crystal; space group; theory; result
trigonal Eu2HClF2; P-3m1; r2SCAN; volume of the unit cell (6 atoms) 104.0 Å³
tetragonal PdSe (palladium monoselenide); P42/m; r²SCANh; conventional cell volume (16 atoms) 318.1 Å³
orthorhombic Al2Zn2Gd; Fmmm; r2SCAN; "unit-cell volume 367.2 Å³; number of formula units Z 4"
GdNbO4; C2/c; r2SCAN; "conventional cell volume 304.8 Å³; number of atoms in the cell 24; volume per atom 12.70 Å³"
cubic CoPtZrHf; F-43m; r²SCAN+rVV10; unit cell volume (16 atoms) 277.5 Å³
rhombohedral Ga4P2AsSb; R3m; r2SCAN; "unit cell volume (hexagonal axes) 549.6 Å³; number of formula units Z 3; volume per atom 22.90 Å³"
orthorhombic InZnIr; Imma; r2SCAN; "cell volume V 230.6 Å³; number of atoms in the cell 12"
Cu5PO4Te; P4/nmm; HSE06; "volume of the unit cell (22 atoms) 298.4 Å³; volume per atom 13.57 Å³"
cubic Cs2CoF6 (caesium hexafluorocobaltate(IV)); Fm-3m; r²SCAN+U; "unit cell volume 706.3 Å³; number of formula units Z 4; volume per atom 19.62 Å³"
tetragonal Cu2AgAu; I4/mmm; EAM (force field); "volume of the unit cell 116.7 Å³; number of formula units Z 2; volume per atom 14.59 Å³"
monoclinic Zn8PbHgSe6Te4; C2; PBEsol; "volume of the unit cell (40 atoms) 1057 Å³; volume per atom 26.42 Å³"
TiNb3MoNi; I4/mmm; PET-OMat-S (machine-learned potential); "unit cell volume (Z = 4) 392.9 Å³; volume per atom 16.37 Å³"
rutile copper difluoride; P42/mnm; PET-OMat-S (machine-learned potential); "cell volume V (Z = 2) 69.45 Å³; volume per atom 11.57 Å³"
trigonal IrBa2; P-3m1; r²SCAN+rVV10; unit cell volume (Z = 1) 127.0 Å³
triclinic ordered Sn0.5Si0.25Ge0.25O2; P1; PET-MAD-S 1.6 (machine-learned potential); "unit cell volume (12 atoms) 215.3 Å³; volume per atom 17.94 Å³"
monoclinic MnSiP; C2/m; r2SCAN; "unit cell volume (Z = 4) 145.1 Å³; volume per atom 12.09 Å³"
Sn3GeTe4; Fmmm; GAM; "unit cell volume 1114 Å³; number of formula units Z 4"
orthorhombic Sn2Ir3Ti3Li3Si; Imm2; r2SCAN; "cell volume 353.0 Å³; number of atoms in the cell 24"
monoclinic Li2SiS3; Cc; HSEsol+SOC; "unit cell volume 455.3 Å³; number of formula units Z 4"
orthorhombic Al2CuCo; Cmme; r2SCAN; "cell volume 194.2 Å³; number of formula units Z 4"
hexagonal Ga2Rh3La; P6/mmm; MACE-MPA-0 (machine-learned potential); unit cell volume (Z = 1) 107.3 Å³
NaMnO2; P-1; PBE; volume of the conventional unit cell (Z = 1) 44.98 Å³
monoclinic Sn2Pb3Se2Te3; C2/m; r2SCAN; cell volume V (20 atoms) 632.5 Å³
trigonal Sc4Sb2AsP; P-3m1; SevenNet-0 (machine-learned potential); "unit cell volume 179.6 Å³; number of formula units Z 1"